compound & symmetry & functional & result \\
\hline
RuRhP & F-43m & r²SCAN & bare conduction-electron plasma energy E$_p$ 7.47 eV; lowest bulk plasmon energy 21.71 eV; −ε$_1$/ε$_2$ at 633 nm 0.32; solar-weighted absorptance of an optically thick sample 32 %; visible light transmittance of a 10 nm film 35 %; mean imaginary dielectric constant ε₂ due to interband transitions at wavelengths of 800 to 2500 nm 26 \\
Ta5Mo4Zn & P4/mmm & r²SCAN & bare conduction-electron plasma energy E$_p$ 5.11 eV; lowest unscreened intraband plasma energy over electric-field directions 3.35 eV; lowest bulk plasmon energy 15.84 eV; solar-weighted absorptance of an optically thick sample 38 %; visible light transmittance of a 10 nm film 19 %; width of the hyperbolic region 0.00 eV \\